Within r2SCAN+rVV10, 62.8HfO<sub>2</sub>–30.9TiO<sub>2</sub>–6.4Y<sub>2</sub>O<sub>3</sub> glass (mol%) (remark: a learned potential made the glass) is found to have a Cahill-Pohl minimum thermal conductivity at 300 K of 0.99 W/(m K), a Cahill-Pohl minimum thermal conductivity at high temperature of 1.1 W/(m K), a longitudinal speed of sound of 5.12 km/s and a transverse speed of sound of 2.70 km/s.